First-principles data

Task: estimate the DFT (r2SCAN) result for AlCa8 [#139].
Answer: interband ε2 (0.5 eV) 96, interband ε2 (0.75 eV) 44, interband ε2 (1 eV) 25, interband ε2 (1.25 eV) 18, interband ε2 (1.5 eV) 15 and interband ε2 (2 eV) 6.1

Task: estimate the r2SCANh result for scacchite (manganese(II) chloride) [#166].
Answer: formation energy -1.73 eV/atom
As measured, it has a formation enthalpy of -481.3 kJ/mol (hexagonal).

Q: What does DFT (r2SCAN) give for CaGe4O9 [C2] (remark: signs depend on the cell's orientation)?
A: The electrons' part of the Pockels coefficient (r22) is -0.17 pm/V, the electrons' part of the Pockels coefficient (r61) is 0.06 pm/V, the electrons' part of the Pockels coefficient (r41) is 0.13 pm/V, the electrons' part of the Pockels coefficient (r32) is 0.12 pm/V, the electrons' part of the Pockels coefficient (r12) is 0.06 pm/V and the electrons' part of the Pockels coefficient (r63) is 0.14 pm/V.

Q: What does r2SCAN with spin–orbit coupling give for PtP2S6 [R3]?
A: The valence spin splitting is 52 meV and the conduction spin splitting is 43 meV.

Task: estimate the DFT (r2SCAN) result for Y4RuSb [C2/c].
Answer: mean Bader charge (Y) 1.23 e, mean Bader charge (Ru) -2.72 e and mean Bader charge (Sb) -2.18 e

Task: estimate the DFT (r2SCAN) result for NiTiP [#11].
Answer: resistivity times mean free path along worst axis 29.7 ×10⁻¹⁶ Ω m²

Task: estimate the r2SCAN+rVV10 result for BL FeO(OH) (remark: this method failed a lab check: normal stiffness).
Answer: normal stiffness 195 GPa/nm

Task: estimate the r2SCAN+rVV10 result for TiNi2Te3 [#11].
Answer: nearest neighbours (Ni–Te) 2.51 Å and nearest neighbours (Ni–Ti) 2.61 Å

Task: estimate the DFT (r2SCAN) result for In3ScF6 [#69].
Answer: energy above hull 133 meV/atom, cohesive energy 4.34 eV/atom and density 4.40 g/cm³

Q: What does SevenNet-l3i5 (machine-learned potential) give for BiGaMg2O6 [#146] ((10-10) plane strained biaxially by -4.5%)?
A: The energy relative to the unstrained cell is 38.51 meV/atom and the mean in-plane stress, positive in tension is -12.38 GPa.

Q: What does HSE06 with r2SCAN's spin-orbit shift give for a ZrS3/TeO2 heterobilayer?
A: The theoretical lower sheet's gap is 3.67 eV and the theoretical upper sheet's gap is 2.01 eV.

Q: What does DFT (r2SCAN) give for SnZrBaO5 [#8]?
A: The density is 6.07 g/cm³, the energy above competing phases is 87 meV/atom and the cohesive energy is 6.02 eV/atom.

Task: estimate the DFT (r2SCAN) result for Hg4OF6 [#186].
Answer: elastic constant (C11) 131 GPa, elastic constant (C12) 93.9 GPa, elastic constant (C13) 77.1 GPa, elastic constant (C33) 123 GPa and elastic constant (C44) 15.1 GPa

Q: What does DFT-PBEsol give for NbZrLaO6 [#149]?
A: The lowest optical phonon at the zone centre (negative if imaginary) is 63.50 cm⁻¹, the mean electronic relative permittivity is 4.799, the long-wavelength refractive index (mean over directions) is 2.191 and the birefringence (extraordinary less ordinary index) is -0.216.

Q: What does DFT (r2SCAN) give for BaYPdS3 [Cmcm]?
A: The states at the Fermi level is 0.61 per eV per atom.

Q: What does DFT (r2SCAN) give for Sr3Au2In7 [C2/m]?
A: The density of states within about 0.4 eV of the Fermi level is 0.392 states/eV per atom.

Q: What does HSE06+BSE give for K2SeF2Cl4 [I4/mmm]?
A: The binding energy of the lowest direct exciton is 1.236 eV and the energy of the lowest bright exciton is 2.475 eV.

Q: What does DFT (r2SCAN) give for Zr2Si on SiGe(001)?
A: The interface energy is 0.913 J/m².

Q: What does DFT (r2SCAN) give for In3RhSc3Ge2 [#189]?
A: The formation energy is -0.69 eV/atom.

Q: What does r2SCAN+U give for SrNi2As2O8 [#148]?
A: The mean phonon frequency (Sr) is 80 cm-1, the mean phonon frequency (Ni) is 232 cm-1, the mean phonon frequency (As) is 331 cm-1 and the mean phonon frequency (O) is 463 cm-1.

Task: estimate the r2SCAN+rVV10 result for C10H8Hg2N6S4 [C2/c].
Answer: energy above hull 285 meV/atom, cohesive energy 4.51 eV/atom, density 2.97 g/cm³ and formation energy with spin-orbit coupling 0.100 eV/atom

Task: estimate the r2SCAN+rVV10 with HSE06 band edges result for a vanadium monovacancy in V2O9Se2 [#14] (4e site, x = 0.39, y = 0.13, z = 0.63, in the growth limit that most favours the defect).
Answer: formation energy with Fermi level at valence band top (charge +3) 1.98 eV, formation energy with Fermi level at valence band top (charge +2) 2.62 eV, formation energy with Fermi level at valence band top (charge +1) 4.06 eV, formation energy with Fermi level at valence band top (charge 0) 6.03 eV, formation energy with Fermi level at valence band top (charge -1) 7.42 eV and formation energy with Fermi level at valence band top (charge -2) 9.84 eV

Q: What does hybrid DFT (HSE06) give for S_i migration in polar orthorhombic hafnium oxide [#29] (charge state -2)?
A: The migration barrier (along [0 0 1]) is 1.15 eV.

Q: What does hybrid DFT (HSE06) give for Rb2SnBr6 (rubidium hexabromostannate) [#87]?
A: The theoretical least direct gap is 2.29 eV, the theoretical band gap with spin-orbit coupling is 2.18 eV and the theoretical least direct gap with spin-orbit coupling is 2.18 eV.